HSE06 + SOC predicts that free carriers (electrons) in ordered Cd₀.₈Zn₀.₂S (space group R3m) has a Seebeck coefficient at 300 K (doping 1e+18 per cm³) of -274 μV/K, a Seebeck coefficient at 300 K (doping 1e+19 per cm³) of -107 μV/K and a Seebeck coefficient at 300 K (doping 1e+20 per cm³) of -30 μV/K. r²SCAN with HSE06 band edges gives a substitutional gallium impurity in diamond-cubic Ge a transition level above valence band (0/-1) of 0.01 eV and a transition level below conduction band (0/-1) of 0.75 eV. Experiment gives Ge (Fd-3m) a defect level above the valence band of 10.8 meV (for Ga, acceptor, ground state) and a defect level above the valence band of 11 meV, or 0.011 eV (for Ga, acceptor, approximate). DFT-r2SCAN gives a neutral Si vacancy in Ti3SiC2 (space group P63/mmc) (Si-rich) a unrelaxed formation energy of 2.21 eV and a change of net moment of 0.0 μB. r²SCAN+rVV10 gives ZnMoTeO₆ (space group P2₁2₁2) an energy of formation of -1.71 eV per atom. DFT-r2SCAN predicts that interstitial Pd in wadsleyite (Mg2SiO4) (space group Imma) has a binding energy of one added Pd atom of -6.53 eV, a volume that one added Pd atom takes up of 21.6 Å³ and a change of the cell's net moment with one Pd atom added of 0.00 μB. DFT-r2SCAN gives NaBa3SbO6 (space group R-3c) a static permittivity of 14.0. r²SCAN+rVV10 predicts that a statistically disordered mixed crystal of ZnSnₓGe₁₋ₓAs₂ (x = 0.875) (space group I4̄2d) has a volume of 24.6 Å³ per atom. DFT-r2SCAN gives Mg₄PtSn₃ (space group P4/mmm) a volume of 21.4 Å³ per atom. r²SCAN with HSE06 band edges gives chalcopyrite BeSiN₂ a p type limit above valence band of 1.64 eV and a n type limit below conduction band of -0.02 eV. DFT-HSE06 predicts that Mn on Ga's site in SrGa2O4 (space group P21/c) (site 4e at 0.22 0.56 0.37) has a transition level above valence band (+2/+1) of 1.15 eV, a transition level below conduction band (+2/+1) of 3.78 eV, a transition level above valence band (+1/0) of 2.04 eV, a transition level below conduction band (+1/0) of 2.90 eV, a transition level above valence band (0/-1) of 3.38 eV and a transition level below conduction band (0/-1) of 1.55 eV. DFT-r2SCAN predicts that La₃Ru₂Ga₇ (space group Cmmm) has a unscreened plasma energy of free electrons of 2.27 eV, a least unscreened plasma energy over polarisations of 2.11 eV, a lowest plasmon of 13.22 eV, a sunlight absorbed by an opaque piece of 50 %, a daylight through a 10 nm film of 25 % and a width of hyperbolic range of 0.00 eV. DFT-r2SCAN gives Zr₄GaC₃ (space group P6₃/mmc) a percent change of axes for 1 percent of volume (a) of 0.30 and a percent change of axes for 1 percent of volume (c) of 0.40. r²SCAN+rVV10 shifted to the HSE06 gap predicts that C₆H₁₆N₆O₁₀Zn (space group C2/c) has an onset of direct absorption at 1 per μm of 5.40 eV, a calculated onset above band gap of 0.23 eV, an onset of direct absorption at 10 per μm of 6.76 eV, a direct absorption at 589 nm of 0.00 per μm and an efficiency of an ideal solar cell 0.5 μm thick by direct absorption of 0.0 %. DFT-r2SCAN gives ZrMnP (space group Pnma) a shear modulus of 112 GPa and a Young's modulus of 271 GPa. r²SCAN + SOC gives free carriers (electrons) in SrB₂C₂ (space group I4/mcm) (remark: The undoped crystal's own electrons and holes change the coefficient by 10 μV/K or more up to 10¹⁸ per cm³ at 600 K and up to 10¹⁹ at 900 K, and the second set's often at heavier doping and lower temperature too. Those values, of which some even have their sign reversed, hang on the gap, and on giving electrons and holes the same relaxation time. r2SCAN usually makes a gap too narrow. HSE06 gives these bands a gap of 0.85 eV) a highest power factor over relaxation time (with a coefficient of at least 100 microvolt per K, 600 K) of 23 ×10¹⁰ W/(m K² s). r²SCAN + SOC gives Cu3PS4 (space group Pmn21) (remark: The undoped crystal's own electrons and holes change the coefficient by 10 μV/K or more up to 10¹⁸ per cm³ at 900 K, and the second set's often at heavier doping and lower temperature too. Those values hang on the gap, and on giving electrons and holes the same relaxation time. r2SCAN usually makes a gap too narrow. HSE06 gives these bands a gap of 2.24 eV) a undoped conductivity over relaxation time (a, 900 K) of 0.0049 ×10¹⁸ per Ω m s, a undoped conductivity over relaxation time (b, 900 K) of 0.0011 ×10¹⁸ per Ω m s and a undoped conductivity over relaxation time (c, 900 K) of 0.0024 ×10¹⁸ per Ω m s.